r2SCAN gives the Y-Sc-Au compound YScAu4 [P4/mmm] a plasma frequency of 4.4 eV, a root mean square electron velocity on the Fermi surface of 0.66 ×10⁶ m/s, an electron–phonon coupling-weighted log-average phonon energy ħω_log of 11 meV, a root-mean-square phonon energy ħω_2 weighted by electron–phonon coupling of 15 meV, an EPC constant λ × second moment of the phonon energy ⟨ω²⟩ of 42 meV² and a phonon energy at 50% of the integrated e-ph coupling strength λ of 9.5 meV.
r2SCAN predicts that ScB4 [P4/mbm] has a plasma frequency along the a axis of 2.8 eV and a Drude plasma energy ħω_p in the c direction of 4.2 eV.
r2SCAN gives the Sr-Ir-Ga compound SrIrGa6 [P4/mmm] a plasma frequency along the a axis of 5.7 eV and a Drude plasma energy ħω_p in the c direction of 4.1 eV.
r2SCAN predicts that tetragonal LaC2 [I4/mmm] has a plasma frequency of 5.7 eV, a root mean square electron velocity on the Fermi surface of 0.81 ×10⁶ m/s, a spin-summed density of states at the Fermi energy of 0.33 per eV per atom, an electron-phonon coupling parameter λ_ep of 0.48, a λ_tr of 0.51 and an energy below which phonons contribute 50% of the transport coupling constant λ_tr of 14 meV.
r2SCAN predicts that the indium titanium nitride InTi4N3 [P63/mmc] has a plasma frequency of 1.7 eV, a root mean square electron velocity on the Fermi surface of 0.24 ×10⁶ m/s, a spin-summed density of states at the Fermi energy of 0.21 per eV per atom, an electron-phonon coupling parameter λ_ep of 0.20, a λ_tr of 0.21 and an energy below which phonons contribute 50% of the transport coupling constant λ_tr of 32 meV.
PBEsol + SOC gives C15 Ir2Y a plasma frequency of 2.0 eV, a root mean square electron velocity on the Fermi surface of 0.16 ×10⁶ m/s, a spin-summed density of states at the Fermi energy of 1.05 per eV per atom, an electron-phonon coupling parameter λ_ep of 0.70, a λ_tr of 0.82 and an energy below which phonons contribute 50% of the transport coupling constant λ_tr of 12 meV.
PBEsol + SOC gives NaCl-type BiSc a plasma frequency of 2.8 eV, a root mean square electron velocity on the Fermi surface of 0.59 ×10⁶ m/s, an electron–phonon coupling-weighted log-average phonon energy ħω_log of 14 meV, a root-mean-square phonon energy ħω_2 weighted by electron–phonon coupling of 18 meV, an EPC constant λ × second moment of the phonon energy ⟨ω²⟩ of 47 meV² and a phonon energy at 50% of the integrated e-ph coupling strength λ of 22 meV.
r2SCAN predicts that LaAuSb2 [P4/nmm] has a plasma frequency of 4.5 eV, a root mean square electron velocity on the Fermi surface of 0.97 ×10⁶ m/s, an electron–phonon coupling-weighted log-average phonon energy ħω_log of 9.3 meV, a root-mean-square phonon energy ħω_2 weighted by electron–phonon coupling of 11 meV, an EPC constant λ × second moment of the phonon energy ⟨ω²⟩ of 47 meV² and a phonon energy at 50% of the integrated e-ph coupling strength λ of 9.4 meV.
r2SCAN gives the erbium silicide ErSi [Cmcm] a plasma frequency of 4.0 eV, a root mean square electron velocity on the Fermi surface of 0.54 ×10⁶ m/s, a spin-summed density of states at the Fermi energy of 0.44 per eV per atom, an electron-phonon coupling parameter λ_ep of 0.27, a λ_tr of 0.32 and an energy below which phonons contribute 50% of the transport coupling constant λ_tr of 15 meV.
r2SCAN gives the Y-Pt-Sn compound YPtSn [P-62m] a plasma frequency of 2.9 eV, a root mean square electron velocity on the Fermi surface of 0.49 ×10⁶ m/s, an electron–phonon coupling-weighted log-average phonon energy ħω_log of 11 meV, a root-mean-square phonon energy ħω_2 weighted by electron–phonon coupling of 13 meV, an EPC constant λ × second moment of the phonon energy ⟨ω²⟩ of 34 meV² and a phonon energy at 50% of the integrated e-ph coupling strength λ of 10 meV.
r2SCAN gives the Pr-Pt compound Pr7Pt3 [P63mc] a plasma frequency of 1.8 eV, a root mean square electron velocity on the Fermi surface of 0.21 ×10⁶ m/s, a spin-summed density of states at the Fermi energy of 0.87 per eV per atom, an electron-phonon coupling parameter λ_ep of 0.64, a λ_tr of 0.64 and an energy below which phonons contribute 50% of the transport coupling constant λ_tr of 7.6 meV.
r2SCAN gives the scandium indium nitride Sc2InN [P63/mmc] a plasma frequency of 4.3 eV, a root mean square electron velocity on the Fermi surface of 0.47 ×10⁶ m/s, a spin-summed density of states at the Fermi energy of 0.55 per eV per atom, an electron-phonon coupling parameter λ_ep of 0.34, a λ_tr of 0.40 and an energy below which phonons contribute 50% of the transport coupling constant λ_tr of 24 meV.
r2SCAN predicts that the hafnium germanide HfGe [Fm-3m] has a plasma frequency of 3.3 eV, a root mean square electron velocity on the Fermi surface of 0.62 ×10⁶ m/s, an electron–phonon coupling-weighted log-average phonon energy ħω_log of 14 meV, a root-mean-square phonon energy ħω_2 weighted by electron–phonon coupling of 19 meV, an EPC constant λ × second moment of the phonon energy ⟨ω²⟩ of 79 meV² and a phonon energy at 50% of the integrated e-ph coupling strength λ of 13 meV.
PBEsol + SOC gives the Ta-Nb-W compound Ta4NbW [P4/mmm] a plasma frequency along the a axis of 7.7 eV and a Drude plasma energy ħω_p in the c direction of 5.6 eV.
r2SCAN gives the Y-Cd compound YCd3 [Fm-3m] a plasma frequency of 5.4 eV, a root mean square electron velocity on the Fermi surface of 0.91 ×10⁶ m/s, an electron–phonon coupling-weighted log-average phonon energy ħω_log of 8.5 meV, a root-mean-square phonon energy ħω_2 weighted by electron–phonon coupling of 11 meV, an EPC constant λ × second moment of the phonon energy ⟨ω²⟩ of 40 meV² and a phonon energy at 50% of the integrated e-ph coupling strength λ of 7.9 meV.
PBEsol + SOC predicts that the In-Bi compound In5Bi3 [I4/mcm] has a plasma frequency of 2.9 eV, a root mean square electron velocity on the Fermi surface of 0.44 ×10⁶ m/s, an electron–phonon coupling-weighted log-average phonon energy ħω_log of 4.7 meV, a root-mean-square phonon energy ħω_2 weighted by electron–phonon coupling of 6.5 meV, an EPC constant λ × second moment of the phonon energy ⟨ω²⟩ of 47 meV² and a phonon energy at 50% of the integrated e-ph coupling strength λ of 4.7 meV.
PBEsol + SOC gives A15 Mo3Os [Pm-3n] a plasma frequency of 4.6 eV, a root mean square electron velocity on the Fermi surface of 0.36 ×10⁶ m/s, a spin-summed density of states at the Fermi energy of 0.98 per eV per atom, an electron-phonon coupling parameter λ_ep of 1.34, a λ_tr of 1.38 and an energy below which phonons contribute 50% of the transport coupling constant λ_tr of 13 meV.
r2SCAN gives the barium zinc silicide BaZnSi [P63/mmc] a plasma frequency of 2.1 eV, a root mean square electron velocity on the Fermi surface of 0.47 ×10⁶ m/s, a spin-summed density of states at the Fermi energy of 0.21 per eV per atom, an electron-phonon coupling parameter λ_ep of 0.22, a λ_tr of 0.23 and an energy below which phonons contribute 50% of the transport coupling constant λ_tr of 18 meV.
r2SCAN gives the Sr-Ga compound SrGa4 [I4/mmm] a plasma frequency of 4.8 eV, a root mean square electron velocity on the Fermi surface of 1.03 ×10⁶ m/s, a spin-summed density of states at the Fermi energy of 0.17 per eV per atom, an electron-phonon coupling parameter λ_ep of 0.34, a λ_tr of 0.36 and an energy below which phonons contribute 50% of the transport coupling constant λ_tr of 10 meV.
r2SCAN gives the praseodymium silver antimonide PrAgSb2 [P4/nmm] a plasma frequency of 4.6 eV, a root mean square electron velocity on the Fermi surface of 0.92 ×10⁶ m/s, a spin-summed density of states at the Fermi energy of 0.25 per eV per atom, an electron-phonon coupling parameter λ_ep of 0.33, a λ_tr of 0.53 and an energy below which phonons contribute 50% of the transport coupling constant λ_tr of 12 meV.
r2SCAN predicts that B2 TlY has a plasma frequency of 4.3 eV, a root mean square electron velocity on the Fermi surface of 0.53 ×10⁶ m/s, an electron–phonon coupling-weighted log-average phonon energy ħω_log of 8.1 meV, a root-mean-square phonon energy ħω_2 weighted by electron–phonon coupling of 10 meV, an EPC constant λ × second moment of the phonon energy ⟨ω²⟩ of 37 meV² and a phonon energy at 50% of the integrated e-ph coupling strength λ of 7.3 meV.
r2SCAN predicts that the Pt-In compound PtIn2 [Fm-3m] has a plasma frequency of 8.0 eV, a root mean square electron velocity on the Fermi surface of 1.20 ×10⁶ m/s, an electron–phonon coupling-weighted log-average phonon energy ħω_log of 10 meV, a root-mean-square phonon energy ħω_2 weighted by electron–phonon coupling of 13 meV, an EPC constant λ × second moment of the phonon energy ⟨ω²⟩ of 55 meV² and a phonon energy at 50% of the integrated e-ph coupling strength λ of 12 meV.
r2SCAN predicts that NiAs-type TiAs [P63/mmc] has a plasma frequency of 3.5 eV, a root mean square electron velocity on the Fermi surface of 0.32 ×10⁶ m/s, an electron–phonon coupling-weighted log-average phonon energy ħω_log of 22 meV, a root-mean-square phonon energy ħω_2 weighted by electron–phonon coupling of 25 meV, an EPC constant λ × second moment of the phonon energy ⟨ω²⟩ of 200 meV² and a phonon energy at 50% of the integrated e-ph coupling strength λ of 23 meV.
r2SCAN gives the nickel zinc germanide Ni2Zn3Ge [Fd-3m] a plasma frequency of 4.8 eV, a root mean square electron velocity on the Fermi surface of 0.62 ×10⁶ m/s, an electron–phonon coupling-weighted log-average phonon energy ħω_log of 14 meV, a root-mean-square phonon energy ħω_2 weighted by electron–phonon coupling of 18 meV, an EPC constant λ × second moment of the phonon energy ⟨ω²⟩ of 100 meV² and a phonon energy at 50% of the integrated e-ph coupling strength λ of 15 meV.
r2SCAN predicts that the lanthanum lead carbide La3PbC [Pm-3m] has a plasma frequency of 2.9 eV, a root mean square electron velocity on the Fermi surface of 0.44 ×10⁶ m/s, a spin-summed density of states at the Fermi energy of 0.49 per eV per atom, an electron-phonon coupling parameter λ_ep of 0.73, a λ_tr of 0.78 and an energy below which phonons contribute 50% of the transport coupling constant λ_tr of 10 meV.
r2SCAN gives the Sc-Zr-Ru-Ga compound ScZr2Ru4Ga [R-3m] a plasma frequency of 4.1 eV, a root mean square electron velocity on the Fermi surface of 0.47 ×10⁶ m/s, an electron–phonon coupling-weighted log-average phonon energy ħω_log of 17 meV, a root-mean-square phonon energy ħω_2 weighted by electron–phonon coupling of 20 meV, an EPC constant λ × second moment of the phonon energy ⟨ω²⟩ of 93 meV² and a phonon energy at 50% of the integrated e-ph coupling strength λ of 18 meV.
r2SCAN predicts that the lanthanum ruthenium silicide LaRuSi [P4/nmm] has a plasma frequency of 3.5 eV, a root mean square electron velocity on the Fermi surface of 0.37 ×10⁶ m/s, an electron–phonon coupling-weighted log-average phonon energy ħω_log of 12 meV, a root-mean-square phonon energy ħω_2 weighted by electron–phonon coupling of 19 meV, an EPC constant λ × second moment of the phonon energy ⟨ω²⟩ of 180 meV² and a phonon energy at 50% of the integrated e-ph coupling strength λ of 12 meV.
r2SCAN predicts that the Hf-Nb compound HfNb15 [Pm-3m] has a plasma frequency of 7.5 eV, a root mean square electron velocity on the Fermi surface of 0.52 ×10⁶ m/s, an electron–phonon coupling-weighted log-average phonon energy ħω_log of 9.9 meV, a root-mean-square phonon energy ħω_2 weighted by electron–phonon coupling of 14 meV, an EPC constant λ × second moment of the phonon energy ⟨ω²⟩ of 380 meV² and a phonon energy at 50% of the integrated e-ph coupling strength λ of 13 meV.
r2SCAN predicts that the rhodium boride Rh2B [Pnma] has a plasma frequency of 3.3 eV, a root mean square electron velocity on the Fermi surface of 0.26 ×10⁶ m/s, a spin-summed density of states at the Fermi energy of 0.70 per eV per atom, an electron-phonon coupling parameter λ_ep of 0.56, a λ_tr of 0.57 and an energy below which phonons contribute 50% of the transport coupling constant λ_tr of 16 meV.
r2SCAN predicts that the Sc-Mo compound ScMo [P4/nmm] has a plasma frequency of 3.9 eV, a root mean square electron velocity on the Fermi surface of 0.41 ×10⁶ m/s, an electron–phonon coupling-weighted log-average phonon energy ħω_log of 19 meV, a root-mean-square phonon energy ħω_2 weighted by electron–phonon coupling of 23 meV, an EPC constant λ × second moment of the phonon energy ⟨ω²⟩ of 130 meV² and a phonon energy at 50% of the integrated e-ph coupling strength λ of 22 meV.